DFT results

CoNi12Ge3 in P4/mmm
functional: r²SCAN
cell volume (Z = 1): 175.0 Å³

Pt2ZnAl3 in Pmc2_1
functional: r²SCAN
cell volume: 179.6 Å³
number of atoms in the cell: 12

K3HgI3 in R-3
functional: r²SCAN+rVV10
cell volume (hexagonal axes): 1953 Å³
number of formula units Z: 6
volume per atom: 46.50 Å³

Cs6OCl4 in R-3c
functional: r²SCAN+rVV10
cell volume (hexagonal axes, Z = 6): 2468 Å³

Sc2SeO in R-3m
functional: r²SCAN
cell volume (hexagonal axes): 184.0 Å³
number of formula units Z: 3
volume per atom: 15.33 Å³

ReSeTe in F-43m
functional: PET-MAD-S 1.6 (machine-learned potential)
cell volume (48 atoms): 1075 Å³

SnCdZn2O4 in Pm
functional: GGA-PBEsol
cell volume (8 atoms): 108.0 Å³

MnP-type CoAs
functional: r²SCAN
cell volume (8 atoms): 105.7 Å³

Ir2Ag in I4/mmm
functional: PET-OMAD-S (machine-learned potential)
cell volume (6 atoms): 89.93 Å³
volume per atom: 14.99 Å³

FeCoNi3 in Cmcm
functional: MACE-MPA-0 (machine-learned potential)
cell volume: 223.4 Å³
number of formula units Z: 4
volume per atom: 11.17 Å³

In3AlSb4 in Pmm2
functional: PET-OMat-S (machine-learned potential)
cell volume: 278.7 Å³
number of formula units Z: 1
volume per atom: 34.84 Å³

CaPbSO6 in P312
functional: HISS+SOC
cell volume (Z = 1): 108.7 Å³
volume per atom: 12.07 Å³

TaMnCoAl in F-43m
functional: GGA-PBE
cell volume: 209.6 Å³
number of formula units Z: 4

Co2C in Pnnm
functional: GGA-PBEsol
cell volume (Z = 2): 52.73 Å³

W4C3 in R-3m
functional: OFR2
cell volume (hexagonal axes, Z = 3): 237.9 Å³

InGaS2Se in Cm
functional: MACE-MPA-0 (machine-learned potential)
cell volume: 265.5 Å³
number of atoms in the cell: 10

LaLuAl2O6 in Imm2
functional: MACE-MPA-0 (machine-learned potential)
cell volume: 213.6 Å³
number of atoms in the cell: 20
volume per atom: 10.68 Å³

NpOF3 in C2/m
functional: r²SCAN+rVV10
cell volume: 296.8 Å³
number of atoms in the cell: 20
volume per atom: 14.84 Å³

WAlO4 in C2/m
functional: PET-MAD-S 1.6 (machine-learned potential)
cell volume: 483.9 Å³
number of formula units Z: 8

Zn9Ga4Te11 in Pmm2
functional: r²SCAN+rVV10
cell volume (24 atoms): 673.4 Å³
volume per atom: 28.06 Å³

KPbVO4 in Ama2
functional: r²SCAN
cell volume (Z = 4): 477.4 Å³

Ag5Bi in R32
functional: PET-OMat-S (machine-learned potential)
cell volume (hexagonal axes, Z = 3): 360.6 Å³

GaIn4N5 in R3m
functional: GGA-PBE
cell volume (hexagonal axes): 454.7 Å³
number of atoms in the cell: 30

MgRhAs2 in R3m
functional: GGA-PBE
cell volume (hexagonal axes, 12 atoms): 286.9 Å³

HfZr2N in C2221
functional: r²SCAN
cell volume (Z = 4): 287.8 Å³

bcc Li
functional: optB88-vdW
cell volume: 40.47 Å³
number of atoms in the cell: 2

SnScSbS4 in F222
functional: GGA-PBEsol
cell volume (28 atoms): 641.2 Å³

ScTi4In5 in P4/mmm
functional: r²SCAN
cell volume: 197.2 Å³
number of atoms in the cell: 10
volume per atom: 19.72 Å³

Tl2Ag2HfSe4 in C222
functional: r²SCAN+rVV10
cell volume (18 atoms): 501.3 Å³

beta-quartz GeO2 in P6222
functional: rigid-ion Morse (force field)
cell volume: 153.8 Å³
number of formula units Z: 3

C6H4BCl3N2S in C2/m
functional: r²SCAN+D3(BJ)+SOC
cell volume (68 atoms): 949.5 Å³

Ni3Ge in Fm-3m
functional: SevenNet-l3i5 (machine-learned potential)
cell volume: 183.6 Å³
number of formula units Z: 4
volume per atom: 11.47 Å³